Computed values

compound & symmetry & functional & result \\
\hline
AgGa$_3$Al$_{12}$ & P4/mmm & r²SCAN & n(Al 3p) per atom summed over filled states 2.0; Al 3p-band center vs. E$_F$ (occupied states) -4.44 eV \\
Ti$_2$OsPtSb$_2$ & I$\bar{4}$2d & r²SCAN & n(Ti 3d) per atom summed over filled states 2.8; occupied Ti 3d band center relative to the valence band maximum -1.63 eV; n(Os 5d) per atom summed over filled states 7.3; occupied Os 5d band center relative to the valence band maximum -2.27 eV; n(Pt 5d) per atom summed over filled states 9.0; occupied Pt 5d band center relative to the valence band maximum -4.12 eV \\
Rb$_3$NaCe$_3$Se$_8$ & R$\bar{3}$m & r2SCAN+rVV10 & n(Rb 4p) per atom summed over filled states 6.0; occupied Rb 4p band center relative to the valence band maximum -10.58 eV; n(Ce 5d) per atom summed over filled states 2.1; n(Ce 4f) per atom summed over filled states 1.0; occupied Ce 4f band center relative to the valence band maximum -0.77 eV; n(Se 4p) per atom summed over filled states 4.7 \\
Rb$_2$Ag$_2$TiSe$_4$ & C222 & r2SCAN+rVV10 & n(Rb 4p) per atom summed over filled states 6.0; occupied Rb 4p band center relative to the valence band maximum -11.12 eV; n(Ag 4d) per atom summed over filled states 9.8; occupied Ag 4d band center relative to the valence band maximum -3.78 eV; n(Ti 3d) per atom summed over filled states 2.8; occupied Ti 3d band center relative to the valence band maximum -2.23 eV \\
K$_2$Ag$_2$ThTe$_4$ & C2/m & r2SCAN+rVV10 & n(K 3p) per atom summed over filled states 6.0; occupied K 3p band center relative to the valence band maximum -14.39 eV; n(Ag 4d) per atom summed over filled states 9.9; occupied Ag 4d band center relative to the valence band maximum -4.19 eV; n(Th 6d) per atom summed over filled states 2.4; n(Th 5f) per atom summed over filled states 0.6 \\
Ho$_2$Fe$_{17}$C$_3$ & R$\bar{3}$m & r²SCAN & n(Ho 5d) per atom summed over filled states 2.3; Ho 5d-band center vs. E$_F$ (occupied states) -2.84 eV; n(Fe 3d) per atom summed over filled states 6.7; Fe 3d-band center vs. E$_F$ (occupied states) -2.64 eV; n(C 2p) per atom summed over filled states 3.5; C 2p-band center vs. E$_F$ (occupied states) -4.55 eV \\
SrCu$_3$ & Pmmn & r²SCAN & n(Cu 3d) per atom summed over filled states 9.8; Cu 3d-band center vs. E$_F$ (occupied states) -3.06 eV \\
Y$_3$Rh$_2$B$_2$N$_3$ & I4/mmm & r²SCAN & n(Y 4d) per atom summed over filled states 1.5; Y 4d-band center vs. E$_F$ (occupied states) -3.59 eV; n(Rh 4d) per atom summed over filled states 8.2; Rh 4d-band center vs. E$_F$ (occupied states) -3.21 eV; n(B 2p) per atom summed over filled states 2.1; B 2p-band center vs. E$_F$ (occupied states) -4.66 eV \\
C16H18CuN4O12 & P-1 & r2SCAN+rVV10 & n(C 2p) per atom summed over filled states 2.3; occupied C 2p band center relative to the valence band maximum -6.30 eV; n(O 2p) per atom summed over filled states 4.8; occupied O 2p band center relative to the valence band maximum -4.25 eV \\
La$_8$Bi$_5$Se & I$\bar{4}$ & r2SCAN+rVV10 & n(La 5d) per atom summed over filled states 2.2; La 5d-band center vs. E$_F$ (occupied states) -1.99 eV; n(La 4f) per atom summed over filled states 0.1; La 4f-band center vs. E$_F$ (occupied states) -1.62 eV; n(Bi 6s) per atom summed over filled states 1.5; Bi 6s-band center vs. E$_F$ (occupied states) -10.90 eV \\
Y$_4$NS$_3$ & I4/mmm & r²SCAN & n(Y 4d) per atom summed over filled states 1.8; Y 4d-band center vs. E$_F$ (occupied states) -3.62 eV; n(N 2p) per atom summed over filled states 4.1; N 2p-band center vs. E$_F$ (occupied states) -3.69 eV; n(S 3p) per atom summed over filled states 4.6; S 3p-band center vs. E$_F$ (occupied states) -5.59 eV \\
LaCuSnSe$_2$S & Cmcm & r²SCAN & n(La 5d) per atom summed over filled states 1.9; n(La 4f) per atom summed over filled states 0.2; occupied La 4f band center relative to the valence band maximum -1.56 eV; n(Cu 3d) per atom summed over filled states 9.7; occupied Cu 3d band center relative to the valence band maximum -1.91 eV; n(Sn 5s) per atom summed over filled states 1.9 \\
Ti$_4$IrZn & C2/m & r²SCAN & n(Ti 3d) per atom summed over filled states 3.0; Ti 3d-band center vs. E$_F$ (occupied states) -1.57 eV; n(Ir 5d) per atom summed over filled states 8.0; Ir 5d-band center vs. E$_F$ (occupied states) -3.68 eV; n(Zn 3d) per atom summed over filled states 9.9; Zn 3d-band center vs. E$_F$ (occupied states) -7.40 eV \\
EuFe4P12 & Im-3 & r²SCAN & n(Eu 5d) per atom summed over filled states 2.2; n(Eu 4f) per atom summed over filled states 6.7; Eu 4f-band center vs. E$_F$ (occupied states) -0.79 eV; n(Fe 3d) per atom summed over filled states 7.0; Fe 3d-band center vs. E$_F$ (occupied states) -1.62 eV; n(P 3p) per atom summed over filled states 3.4 \\
C$_{22}$H$_{34}$N$_2$Ni$_2$O$_{20}$ & P$\bar{1}$ & r2SCAN+rVV10 & n(C 2p) per atom summed over filled states 2.5; occupied C 2p band center relative to the valence band maximum -5.54 eV; n(O 2p) per atom summed over filled states 4.9; occupied O 2p band center relative to the valence band maximum -4.05 eV \\
cubic samarium(III) oxide & - & r²SCAN & n(Sm 5d) per atom summed over filled states 1.2; occupied Sm 5d band center relative to the valence band maximum -1.78 eV; n(O 2p) per atom summed over filled states 4.9; occupied O 2p band center relative to the valence band maximum -1.22 eV \\
C2H4O6P2Sn2 & P21/c & r2SCAN+rVV10 & n(Sn 5s) per atom summed over filled states 1.7; occupied Sn 5s band center relative to the valence band maximum -3.32 eV; n(Sn 5p) per atom summed over filled states 1.1; occupied Sn 5p band center relative to the valence band maximum -3.21 eV; n(H 1s) per atom summed over filled states 0.7; occupied H 1s band center relative to the valence band maximum -5.57 eV \\
La$_3$Au$_8$In$_3$ & Immm & r²SCAN & n(La 5d) per atom summed over filled states 2.1; La 5d-band center vs. E$_F$ (occupied states) -2.77 eV; n(La 4f) per atom summed over filled states 0.2; La 4f-band center vs. E$_F$ (occupied states) -2.10 eV; n(Au 5d) per atom summed over filled states 9.6; Au 5d-band center vs. E$_F$ (occupied states) -4.71 eV \\
C$_{12}$H$_{16}$Br$_2$CuN$_2$O$_3$ & P$\bar{1}$ & r2SCAN+rVV10 & n(C 2p) per atom summed over filled states 2.7; occupied C 2p band center relative to the valence band maximum -5.41 eV; n(O 2p) per atom summed over filled states 4.8; occupied O 2p band center relative to the valence band maximum -4.71 eV; n(Br 4p) per atom summed over filled states 5.6; occupied Br 4p band center relative to the valence band maximum -1.10 eV \\
Y$_5$ScRh$_6$ & Cmmm & r²SCAN & n(Y 4d) per atom summed over filled states 2.0; Y 4d-band center vs. E$_F$ (occupied states) -2.62 eV; n(Sc 3d) per atom summed over filled states 1.6; Sc 3d-band center vs. E$_F$ (occupied states) -2.41 eV; n(Rh 4d) per atom summed over filled states 8.4; Rh 4d-band center vs. E$_F$ (occupied states) -2.56 eV \\
SrPd3Pt2 & P6/mmm & r²SCAN & n(Pd 4d) per atom summed over filled states 9.3; Pd 4d-band center vs. E$_F$ (occupied states) -2.68 eV; n(Pt 5d) per atom summed over filled states 9.1; Pt 5d-band center vs. E$_F$ (occupied states) -2.53 eV \\
Sr$_2$Mg$_6$IrPt & Fm$\bar{3}$m & r²SCAN & n(Ir 5d) per atom summed over filled states 8.9; Ir 5d-band center vs. E$_F$ (occupied states) -2.43 eV; n(Pt 5d) per atom summed over filled states 9.6; Pt 5d-band center vs. E$_F$ (occupied states) -3.58 eV \\
SrTl$_2$ & P6$_3$/mmc & r²SCAN & n(Tl 6s) per atom summed over filled states 1.4; Tl 6s-band center vs. E$_F$ (occupied states) -6.89 eV; n(Tl 6p) per atom summed over filled states 2.3; Tl 6p-band center vs. E$_F$ (occupied states) -2.38 eV \\
Mg$_2$In$_3$Ga$_4$ & C2/c & r²SCAN & n(Ga 4p) per atom summed over filled states 2.1; Ga 4p-band center vs. E$_F$ (occupied states) -3.48 eV \\